First-principles data

PET-OMat-S (machine-learned potential) predicts that YCo4Ga [F-43m] (-1% uniaxial strain along [001]) (remark: without LO-TO splitting) has a highest zone-center phonon of 299 cm⁻¹.
r2SCAN+rVV10 gives TmCsS2 [R-3m, #166] a field gradient Vzz (Cs) of -19.2 ×10²¹ V/m², a field gradient's asymmetry (Cs) of 0.00, a quadrupole coupling size (Cs) of 1.59 MHz, a highest NQR line (Cs) of 0.341 MHz, a field gradient Vzz (S) of -0.37 ×10²¹ V/m² and a field gradient's asymmetry (S) of 0.00.
r2SCAN with HSE06 band edges predicts that Eu on Hg's site in HgBeS2 [Pna21] (in the growth that favours it most) has a formation energy with Fermi level at valence band top (charge +1) of 0.12 eV and a formation energy with Fermi level at valence band top (charge 0) of 1.01 eV.
r2SCAN meta-GGA gives VSnSe2 [P-6m2, #187] a states at Fermi level with spin-orbit coupling of 0.35 per eV per atom.
r2SCAN with HSE06's shift gives amorphous Ge0.18Sb0.24S0.58 (remark: a learned potential made the glass) a refractive index at 1550 nm of 2.648.
r2SCAN meta-GGA gives the (001) surface of CaRhIn [Pnma] (ending in Ca over Rh) an outer atoms move out from slab middle (Ca) of -0.06 Å.
PBEsol+DMFT at 600 K with a fixed double counting predicts that ZnMn3C [Pm-3m, #221] has a magnetic ions' share of the states at the poorer edge of the gap by DMFT, taken as 0 if there is no gap or a wide band sets it of 0.00 % and a mean lasting moment of the Mn atoms by DMFT of 2.71 μB.
r2SCAN meta-GGA predicts that the (110) facet of potassium hydride (KH) [Fm-3m, #225] (terminated by KH over KH, from the bulk band edges) has a surface ionization energy of 4.16 eV.
HSE06+SOC gives conduction electrons in Ba2PO3N [Pnma, #62] a Seebeck coefficient at 900 K (doping 1e+18 per cm³) of -734 μV/K, a Seebeck coefficient at 900 K (doping 1e+19 per cm³) of -536 μV/K, a Seebeck coefficient at 900 K (doping 1e+20 per cm³) of -339 μV/K and a Seebeck coefficient at 900 K (doping 1e+21 per cm³) of -150 μV/K.
r2SCAN meta-GGA gives Cu2Sc2Sb [P4/mbm, #127] an interband ε2 (0.5 eV) of 21, an interband ε2 (0.75 eV) of 28, an interband ε2 (1 eV) of 38, an interband ε2 (1.25 eV) of 36, an interband ε2 (1.5 eV) of 23 and an interband ε2 (2 eV) of 21.
HSE06 hybrid DFT predicts that VHfO4 [P2/c, #13] has a calculated band gap of 2.79 eV.
r2SCAN meta-GGA predicts that MgCuP2O7 [P-1, #2] has a bulk modulus of 123 GPa.
r2SCAN+rVV10 gives P213 FeSi(100) on I-42m Cu2HgSiTe4(001) a work of separation of 1.73 J/m², a shortest distance across of 2.41 Å and an interface dipole of 0.25 eV.
r2SCAN+rVV10 predicts that La3SrAs4 [P2/c, #13] has an electrons per atom (filled shells, La 5d) of 1.9, an electrons per atom (filled shells, La 4f) of 0.2, a band centre from the Fermi level (filled shells, La 4f) of -0.67 eV, an electrons per atom (filled shells, As 4s) of 1.6, a band centre from the Fermi level (filled shells, As 4s) of -9.10 eV and an electrons per atom (filled shells, As 4p) of 4.1.
r2SCAN meta-GGA predicts that La5Ge3N9 [Aea2, #41] has a volume of 15.4 Å³ per atom.
r2SCAN+rVV10 with HSE06 band edges predicts that an orthorhombic silicon disulfide (010)/cubic calcium fluoride (110) stack has a valence offset (film less substrate) of 2.00 eV and a conduction offset (film less substrate) of -3.62 eV.
r2SCAN+U predicts that Fe3ZnSr4O12 [Im-3m, #229] has a colour CIELAB (L*) of 58, a colour CIELAB (a*) of 4, a colour CIELAB (b*) of -18 and a colour CIELAB (C*) of 19.
r2SCAN+rVV10 gives GaNa3K6P4 [P63/mmc, #194] a hole mass (along c) of 0.42 m_e.
r2SCAN+rVV10 predicts that amorphous Zr0.55Ti0.45O2 (remark: a learned potential made the glass) has a harmonic heat capacity (500 K) of 0.639 J/(g K) and a harmonic heat capacity (600 K) of 0.661 J/(g K).
r2SCAN meta-GGA gives CrCo3As4 [Pm] (remark: metallic, and in good metals electrons carry most of the heat) a bulk over shear modulus of 1.61, a longitudinal sound speed of 5.22 km/s, a transverse sound speed of 3.04 km/s, a mean sound speed of 3.38 km/s, a Debye temperature of 416 K and a minimum lattice thermal conductivity of 1.1 W/(m K).
r2SCAN meta-GGA predicts that Ti5ScC6 [C2/m, #12] has a formation energy of -0.86 eV per atom.
r2SCAN+rVV10 with HSE06 band edges gives As_i in AlK3As2 [P-1, #2] (remark: further charges may be stable) a transition level above valence band (0/-1) of 0.62 eV and a transition level below conduction band (0/-1) of 0.54 eV.
SevenNet-0 (machine-learned potential) predicts that NiCo2Si3P6 [C2, #5] (remark: doubtful: it relaxed to a cell whose proportions differ from the given one's by over 8%) has a volume of 16.3 Å³ per atom.
r2SCAN meta-GGA predicts that Ga4SrO7 [C2/c, #15] has a highest polar longitudinal frequency of 854 cm-1.
r2SCAN+U predicts that Pt2NiCuO6 [Cmmm, #65] has a distance to the next valence band of its spin of 0.07 eV.
r2SCAN meta-GGA gives Mn2Ge [P63/mmc, #194] a mean phonon frequency (Mn) of 171 cm-1 and a mean phonon frequency (Ge) of 156 cm-1.
r2SCAN meta-GGA gives Fe2AlSi [Fm-3m] (remark: metallic, and in good metals electrons carry most of the heat) a bulk over shear modulus of 1.67, a longitudinal sound speed of 8.17 km/s, a transverse sound speed of 4.71 km/s, a mean sound speed of 5.23 km/s, a Debye temperature of 708 K and a minimum lattice thermal conductivity of 2.0 W/(m K).
r2SCAN+rVV10 gives amorphous Si51Y25La18Zr6 oxide (remark: a learned potential made the glass) a density of 4.14 g/cm³.
r2SCAN meta-GGA predicts that Al2Ga2Ca2Sr [R-3m, #166] has a volume of 26.0 Å³ per atom.
r2SCAN meta-GGA gives Sn3InY2 [Cmmm, #65] an elastic constant (C11) of 113 GPa, an elastic constant (C12) of 44.0 GPa, an elastic constant (C13) of 51.5 GPa, an elastic constant (C22) of 78.0 GPa, an elastic constant (C23) of 43.8 GPa and an elastic constant (C33) of 103 GPa.
r2SCAN+rVV10 predicts that C28H16Cu2FeN12 [P-1, #2] has an electron mass within layers of 31 m_e, an electron density of states mass of 10 m_e, an effective density of conduction states at 300 K of 8.2e+20 per cm³, a distance to the next conduction band of 0.00 eV, a hole mass of 10 m_e and a hole mass within layers of 6.9 m_e.
r2SCAN meta-GGA gives TlYSi2O6 [C2/c] an electrons per atom (filled shells, Tl 6s) of 1.8, a band centre from the valence band top (filled shells, Tl 6s) of -2.47 eV, an electrons per atom (filled shells, Tl 6p) of 0.5, a band centre from the valence band top (filled shells, Tl 6p) of -2.96 eV, an electrons per atom (filled shells, Y 4d) of 1.2 and a band centre from the valence band top (filled shells, Y 4d) of -3.43 eV.